| crystal | symmetry | system | functional | result |
|---|---|---|---|---|
| SrAg4Al6 | #187 | - | r2SCAN | single-crystal elastic constant C11 117 GPa; single-crystal elastic constant C12 75.8 GPa; single-crystal elastic constant C13 54.3 GPa; single-crystal elastic constant C33 134 GPa; single-crystal elastic constant C44 40.3 GPa |
| Ba2GeAs2 | P21/c | Te on As's site, site 4e at 0.24 0.1 0.67 | r2SCAN+rVV10 with HSE06 band edges | number of singly occupied orbitals in the +1 charge state 0.00; number of singly occupied orbitals in the 0 charge state 1; number of singly occupied orbitals in the -1 charge state 0.00 |
| CsBBr3 | Pnnm | - | r2SCAN+rVV10 shifted to the HSE06 gap | n(0) 1.82; optical dielectric constant 3.30; refractive index at a wavelength of 589 nm 1.85; birefringence in the long-wavelength limit 0.067; Δn at 589 nm 0.072; Abbe number 37 |
| Y2CrFeIn | #47 | 1 + 1 superlattice | PET-OMat-S (machine-learned potential) | bulk modulus B0 59 GPa |